compound; space group; method; result
Se₂S; P3m1, no. 156; rev-vdW-DF2; "mass density 4.75 g/cm^3; formation energy ΔEcp relative to the most competing phases 169 meV per atom"
K₂Na₂ZnAs₂; R3̄m, no. 166; r2SCAN; "mass density 2.52 g/cm^3; formation energy ΔEcp relative to the most competing phases 32 meV per atom; E_coh 2.13 eV/atom"